{"formula": "NaBa2Cu3O6", "sg": "Fmmm, no. 69", "xc": "r2SCAN meta-GGA", "ratio of bulk to shear moduli (K/G)": 2.44, "longitudinal sound velocity vL [km s⁻¹]": 4.72, "transverse elastic wave velocity vt [km s⁻¹]": 2.43, "Debye velocity [km s⁻¹]": 2.72, "Debye temp. [K]": 333, "glass limit of κ_lat [W/m·K]": 0.90}
{"formula": "HfPd5Pt6", "sg": "P2/m, no. 10", "xc": "r2SCAN meta-GGA", "remark": "metallic, and in good metals electrons carry most of the heat", "ratio of bulk to shear moduli (K/G)": 3.21, "longitudinal sound velocity vL [km s⁻¹]": 4.34, "transverse elastic wave velocity vt [km s⁻¹]": 2.04, "Debye velocity [km s⁻¹]": 2.30, "Debye temp. [K]": 275, "glass limit of κ_lat [W/m·K]": 0.76}
{"formula": "Y8MgC4", "sg": "C2/m, no. 12", "xc": "r2SCAN meta-GGA", "remark": "metallic, and in good metals electrons carry most of the heat", "ratio of bulk to shear moduli (K/G)": 2.03, "longitudinal sound velocity vL [km s⁻¹]": 5.01, "transverse elastic wave velocity vt [km s⁻¹]": 2.73, "Debye velocity [km s⁻¹]": 3.05, "Debye temp. [K]": 320, "glass limit of κ_lat [W/m·K]": 0.73}
{"formula": "BaSrCu2As2", "sg": "P-3m1, no. 164", "xc": "r2SCAN meta-GGA", "ratio of bulk to shear moduli (K/G)": 1.46, "longitudinal sound velocity vL [km s⁻¹]": 4.45, "transverse elastic wave velocity vt [km s⁻¹]": 2.66, "Debye velocity [km s⁻¹]": 2.95, "Debye temp. [K]": 306, "glass limit of κ_lat [W/m·K]": 0.66}
{"formula": "RbLiO", "sg": "Pnma, no. 62", "xc": "r2SCAN meta-GGA", "ratio of bulk to shear moduli (K/G)": 2.59, "longitudinal sound velocity vL [km s⁻¹]": 3.83, "transverse elastic wave velocity vt [km s⁻¹]": 1.93, "Debye velocity [km s⁻¹]": 2.17, "Debye temp. [K]": 252, "glass limit of κ_lat [W/m·K]": 0.65}
{"formula": "Cu3Au2Zn3", "sg": "Pmmm", "xc": "r2SCAN meta-GGA", "remark": "metallic, and in good metals electrons carry most of the heat", "ratio of bulk to shear moduli (K/G)": 3.71, "longitudinal sound velocity vL [km s⁻¹]": 4.05, "transverse elastic wave velocity vt [km s⁻¹]": 1.80, "Debye velocity [km s⁻¹]": 2.03, "Debye temp. [K]": 252, "glass limit of κ_lat [W/m·K]": 0.74}
{"formula": "Sr4Pd3Cu", "sg": "Pmm2, no. 25", "xc": "r2SCAN meta-GGA", "remark": "metallic, and in good metals electrons carry most of the heat", "ratio of bulk to shear moduli (K/G)": 2.00, "longitudinal sound velocity vL [km s⁻¹]": 3.44, "transverse elastic wave velocity vt [km s⁻¹]": 1.88, "Debye velocity [km s⁻¹]": 2.10, "Debye temp. [K]": 207, "glass limit of κ_lat [W/m·K]": 0.44}
{"formula": "HfZr4Ru", "sg": "C2/m, no. 12", "xc": "r2SCAN meta-GGA", "remark": "metallic, and in good metals electrons carry most of the heat", "ratio of bulk to shear moduli (K/G)": 2.08, "longitudinal sound velocity vL [km s⁻¹]": 4.71, "transverse elastic wave velocity vt [km s⁻¹]": 2.55, "Debye velocity [km s⁻¹]": 2.84, "Debye temp. [K]": 307, "glass limit of κ_lat [W/m·K]": 0.72}
{"formula": "Sr2ScPd3Sb4", "sg": "P-4m2, no. 115", "xc": "r2SCAN meta-GGA", "remark": "metallic, and in good metals electrons carry most of the heat", "ratio of bulk to shear moduli (K/G)": 3.41, "longitudinal sound velocity vL [km s⁻¹]": 3.86, "transverse elastic wave velocity vt [km s⁻¹]": 1.77, "Debye velocity [km s⁻¹]": 2.00, "Debye temp. [K]": 205, "glass limit of κ_lat [W/m·K]": 0.49}
{"formula": "La6Mg23Sb", "sg": "Fm-3m, no. 225", "xc": "r2SCAN meta-GGA", "remark": "metallic, and in good metals electrons carry most of the heat", "ratio of bulk to shear moduli (K/G)": 1.72, "longitudinal sound velocity vL [km s⁻¹]": 4.71, "transverse elastic wave velocity vt [km s⁻¹]": 2.70, "Debye velocity [km s⁻¹]": 3.00, "Debye temp. [K]": 299, "glass limit of κ_lat [W/m·K]": 0.63}
{"formula": "TmFe4Al8", "sg": "I4/mmm", "xc": "r2SCAN meta-GGA", "remark": "metallic, and in good metals electrons carry most of the heat", "ratio of bulk to shear moduli (K/G)": 1.34, "longitudinal sound velocity vL [km s⁻¹]": 6.71, "transverse elastic wave velocity vt [km s⁻¹]": 4.10, "Debye velocity [km s⁻¹]": 4.53, "Debye temp. [K]": 554, "glass limit of κ_lat [W/m·K]": 1.4}
{"formula": "V2RhPd2", "sg": "I4/mmm", "xc": "r2SCAN meta-GGA", "remark": "metallic, and in good metals electrons carry most of the heat", "ratio of bulk to shear moduli (K/G)": 2.24, "longitudinal sound velocity vL [km s⁻¹]": 5.59, "transverse elastic wave velocity vt [km s⁻¹]": 2.96, "Debye velocity [km s⁻¹]": 3.31, "Debye temp. [K]": 409, "glass limit of κ_lat [W/m·K]": 1.1}
{"formula": "La4Fe3Al16", "sg": "P4/mmm, no. 123", "xc": "r2SCAN meta-GGA", "remark": "metallic, and in good metals electrons carry most of the heat", "ratio of bulk to shear moduli (K/G)": 1.26, "longitudinal sound velocity vL [km s⁻¹]": 6.06, "transverse elastic wave velocity vt [km s⁻¹]": 3.76, "Debye velocity [km s⁻¹]": 4.15, "Debye temp. [K]": 459, "glass limit of κ_lat [W/m·K]": 1.0}
{"formula": "C18H28FeN14O2Se2", "sg": "P-1, no. 2", "xc": "r²SCAN+rVV10", "ratio of bulk to shear moduli (K/G)": 2.34, "longitudinal sound velocity vL [km s⁻¹]": 3.89, "transverse elastic wave velocity vt [km s⁻¹]": 2.03, "Debye velocity [km s⁻¹]": 2.27, "Debye temp. [K]": 319, "glass limit of κ_lat [W/m·K]": 0.98}
{"formula": "vanadium pentoxide", "sg": "Pnma, no. 62", "xc": "r²SCAN+rVV10", "ratio of bulk to shear moduli (K/G)": 1.46, "longitudinal sound velocity vL [km s⁻¹]": 5.38, "transverse elastic wave velocity vt [km s⁻¹]": 3.22, "Debye velocity [km s⁻¹]": 3.56, "Debye temp. [K]": 459, "glass limit of κ_lat [W/m·K]": 1.2}
{"formula": "Dy2Te4SO14", "sg": "P-1", "xc": "r2SCAN meta-GGA", "ratio of bulk to shear moduli (K/G)": 1.92, "longitudinal sound velocity vL [km s⁻¹]": 3.92, "transverse elastic wave velocity vt [km s⁻¹]": 2.18, "Debye velocity [km s⁻¹]": 2.42, "Debye temp. [K]": 297, "glass limit of κ_lat [W/m·K]": 0.78}